Computed values

| crystal | symmetry | case | theory | result |
|---|---|---|---|---|
| Na<sub>2</sub>Pd(NO<sub>3</sub>)<sub>4</sub> | P2<sub>1</sub>/c, no. 14 | (0 1 0) slab, terminated by half a layer of O, with N, 2 O, half a layer of O, O, N, Na, O, Pd, O, Na, N, O, 2 O, 2 O, N, N, 2 O, 2 O and O beneath | r²SCAN | surface formation energy 0.26 J m⁻² |
| SrV<sub>3</sub>O<sub>7</sub> | Pmmn, no. 59 | - | r2SCAN+U | DOS effective mass m<sub>d</sub>* of the conduction band 7.4 mₑ; conduction band effective density of states N<sub>c</sub> at 300 K 5.1e+20 cm^-3; ΔE to next CB (same spin) 0.01 eV; effective mass of a hole (m*<sub>h</sub>) 9.7 mₑ; m<sub>h</sub>* (DOS) 9.7 mₑ; effective valence band density of states (300 K) 7.6e+20 cm^-3 |
| chalcopyrite AGSe | - | Se<sub>Ga</sub> center | HSE | donor level (+1/0) above E<sub>v</sub> 0.54 eV; donor level (+1/0) below E<sub>c</sub> 0.90 eV; acceptor level (0/−1) above E<sub>v</sub> 0.76 eV; acceptor level (0/−1) below E<sub>c</sub> 0.68 eV |
| BaZn<sub>3</sub>Sn<sub>4</sub>O<sub>12</sub> | Im-3, no. 204 | Zn<sub>Sn</sub> center | HSE | double donor level (+2/+1) above E<sub>v</sub> 0.28 eV; double donor level (+2/+1) below E<sub>c</sub> 2.67 eV; transition level (+1/−2) above E<sub>v</sub> 1.01 eV; transition level (+1/−2) below E<sub>c</sub> 1.94 eV |